First-principles data

r2SCAN meta-GGA run on GdFe2Si2 (gadolinium iron silicide) (space group I4/mmm) finished: G = 75 GPa, E-modulus = 187 GPa
SevenNet-0 (machine-learned potential) run on La2Pt2Hg (space group Immm) (remark: doubtful: it relaxed to a cell whose proportions differ from the given one's by over 8%) finished: lowest zone-center optical phonon frequency (negative if imaginary) = 35.76 cm⁻¹